{"compound": "Ba2H3(BH4)", "space_group": "P3m1", "method": "r2SCAN+rVV10", "net moment [μB per formula unit]": 0.00}
{"compound": "tetragonal Pt2NiV", "space_group": "P4/mmm", "method": "r²SCAN", "net magnetic moment per formula unit [μB]": 1.2}
{"compound": "SrGa2GeSiO8", "space_group": "C2/c", "method": "r²SCAN", "magnetic moment [μB/formula unit]": 0.00}
{"compound": "MnTi2O2(PO4)2", "space_group": "P21/c", "method": "r2SCAN+U", "remark": "the magnetic order is undecided", "total magnetic moment [μB/formula unit]": 5.00}